{"formula": "LuN2", "sg": "Fm-3m, #225", "xc": "PET-OMat-S (machine-learned potential)", "cell volume [Å³]": 153.7, "number of formula units Z": 4, "volume per atom [Å³]": 12.81}
{"formula": "ScKSe2", "sg": "R3m, #160", "xc": "PET-OMAD-S (machine-learned potential)", "unit-cell volume (hexagonal axes) [Å³]": 333.2, "number of atoms in the cell": 12}
{"formula": "scheelite ZrGeO4", "xc": "rigid-ion Morse (force field)", "volume of the unit cell (Z = 4) [Å³]": 252.9, "volume per atom [Å³]": 10.54}
{"formula": "ordered In0.75Ga0.25Te", "sg": "I-42m, #121", "xc": "SevenNet-l3i5 (machine-learned potential)", "unit-cell volume [Å³]": 521.8, "number of atoms in the cell": 16}